According to LDA, Cd5S3Se2 in I-4m2 has a unit cell volume of 507.1 Å³ and a number of atoms in the cell of 20.

At the PBEsol level, InAl4P3As2 in Imm2 shows a cell volume (20 atoms) of 446.6 Å³.

At the OFR2 level, Ba6HfO8 in Fm-3m shows a unit cell volume of 1211 Å³, a number of atoms in the cell of 60 and a volume per atom of 20.19 Å³.

At the MACE-MPA-0 (machine-learned potential) level, InAl3P2As2 in R3m shows a cell volume (hexagonal axes) of 559.4 Å³, a number of atoms in the cell of 24 and a volume per atom of 23.31 Å³.